{"compound": "inverse spinel nickel manganite", "space_group": "Imma", "system": "at 600 K", "method": "r2SCAN+U", "median mean free path Λ of thermal energy carriers [nm]": 33, "median group velocity v_g of the heat carriers [km/s]": 3.5, "median lifetime of heat-carrying phonons [ps]": 8.4}
{"compound": "olivine-type dicalcium germanate", "system": "at 600 K", "method": "DFT-r2SCAN", "median mean free path Λ of thermal energy carriers [nm]": 21, "median group velocity v_g of the heat carriers [km/s]": 3.3, "median lifetime of heat-carrying phonons [ps]": 5.2}
{"compound": "monoclinic Ga2Ge2O7(110)", "space_group": "C2/m", "system": "2 O termination above Ga, from the bulk band edges", "method": "DFT-r2SCAN", "valence band maximum below the vacuum level [eV]": 8.63}
{"compound": "monoclinic Tl2NiTiO6", "space_group": "P2_1/c", "system": "double counting: following, bands: r2scan, kelvin: 600, wavelength: 633", "method": "r2SCAN+DMFT at 600 K with no U on the anions, paramagnetic, at long wavelengths", "n(ω→0) from DMFT": 2.93}
{"compound": "orthorhombic HfZrCu3", "space_group": "Cmcm", "method": "DFT-r2SCAN", "average volume per atom [Å^3/atom]": 15.9}
{"compound": "SrTiH4", "space_group": "R-3m", "method": "vdW-DF3-opt2", "near-Fermi-level density of states (DOS, window half-width ≈ 0.2 eV) [states/eV per atom]": 0.363}
{"compound": "orthorhombic SrPtBi2", "space_group": "Cmcm", "method": "r2SCAN+rVV10", "optical absorption per unit volume of a small spherical particle in water between 400 and 700 nm [μm²/μm³]": 20, "optical absorption per unit volume of a small spherical particle in water between 700 and 1350 nm [μm²/μm³]": 7.0}
{"compound": "monoclinic W(PO4)F", "space_group": "C2/c", "method": "r2SCAN+U", "net magnetization [Bohr magnetons per atom]": 0.00}
{"compound": "monoclinic Bi2NiCrO6", "space_group": "P2_1/c", "method": "r2SCAN+U", "Ni NQCC (absolute value) [MHz]": 3.77, "max. NQR freq. (Ni) [MHz]": 1.89, "principal EFG component V_zz at the Cr site [×10²¹ V/m²]": -0.65, "EFG asymmetry parameter η at the Cr site": 0.74, "Cr NQCC (absolute value) [MHz]": 2.36, "max. NQR freq. (Cr) [MHz]": 1.29}
{"compound": "tetragonal BaMnPdAs2", "space_group": "I-4m2", "method": "DFT-HSE06", "calculated bandgap energy [eV]": 0.00}
{"compound": "SiO2–HfLa interface", "method": "r2SCAN with HSE06 band edges", "remark": "a learned potential made the glass; doubtful", "p-type barrier height [eV]": 6.14}
{"compound": "YbFe6Ge6", "space_group": "P6/mmm", "method": "DFT-r2SCAN", "N(E_F) [per eV per atom]": 0.26}
{"compound": "tetragonal Cs2Ba2AsSb", "space_group": "P4mm", "method": "DFT-r2SCAN", "softest optical mode frequency at q = 0 (negative if unstable) [cm^-1]": 19.12, "average ε_∞": 5.872, "long-wavelength refractive index n_∞ averaged over polarisation directions": 2.423}
{"compound": "tetragonal Zr4Ta3", "space_group": "I4/mmm", "method": "DFT-r2SCAN", "interband part of Im ε(ω) at a photon energy of 3 eV": 13, "interband part of Im ε(ω) at a photon energy of 5 eV": 16}
{"compound": "film of SnO (001) on KPrO2 (10-14)", "method": "r2SCAN+rVV10 with HSE06 band edges", "remark": "4f levels left out", "hole barrier from SnO into KPrO2 [eV]": 0.781, "electron barrier from KPrO2 into SnO [eV]": -4.00}
{"compound": "C12H6Li2O4", "space_group": "P21/c", "system": "(102) surface, ending in 2 H over O, from the bulk band edges", "method": "DFT-HSE06", "valence band maximum below the vacuum level [eV]": 6.22}
{"compound": "Fe4OF7", "space_group": "Cmc21", "method": "r2SCAN+U", "energy offset ΔE to the next same-spin valence band [eV]": 0.00, "energy separation between the spin-up and spin-down valence-band maxima [eV]": 0.38}
{"compound": "rhombohedral Fe2Co3NiCuTe", "space_group": "R-3m", "method": "DFT-r2SCAN", "remark": "the magnetic order is undecided", "maximum atomic magnetic moment μ_max [μ_B]": 3.08, "magnetic polarization J [T]": 1.20, "magnitude of the spin polarisation P at the Fermi energy [%]": 48, "energy change from FM to the most stable non-FM ordering [meV per magnetic atom]": 0.0}
{"compound": "hexagonal Na3Sr3AsSb2", "space_group": "P-62m", "system": "at 6 GPa", "method": "WC", "average volume per atom [Å^3/atom]": 25.9}
{"compound": "NiGe(BO3)2", "space_group": "R-3", "method": "r2SCAN+U", "remark": "the magnetic order is undecided", "net magnetization [Bohr magnetons per atom]": 0.20}
{"compound": "orthorhombic NaCoF3", "space_group": "Cmcm", "method": "r2SCAN+U", "remark": "without LO-TO splitting", "highest phonon wavenumber at q = 0 (without LO–TO splitting) [cm^-1]": 469}
{"compound": "tetragonal HfAg", "space_group": "P4/nmm", "method": "PBEsol with spin–orbit coupling", "unscreened plasma energy ħω_pl [eV]": 4.5, "rms Fermi velocity [×10⁶ m/s]": 0.52, "ħω_ln [meV]": 12, "α²F(ω)/ω-weighted RMS phonon energy [meV]": 14, "electron-phonon coupling constant λ times mean square phonon energy [meV²]": 47, "energy below which phonons contribute 50% of the EPC constant λ [meV]": 12}
{"compound": "tetragonal TiIrPdZn", "space_group": "I-4m2", "method": "DFT-r2SCAN", "occupation n_3d per Ti atom": 2.9, "titanium 3d band centre (filled states only, Fermi level at zero) [eV]": -2.68, "occupation n_5d per Ir atom": 8.2, "iridium 5d band centre (filled states only, Fermi level at zero) [eV]": -3.02, "occupation n_4d per Pd atom": 9.3, "palladium 4d band centre (filled states only, Fermi level at zero) [eV]": -3.96}
{"compound": "hexagonal ScNi3Ga2", "space_group": "P6_3/mmc", "system": "-3% uniaxial strain along [0001]", "method": "BLYP", "calculated bandgap energy [eV]": 0.00}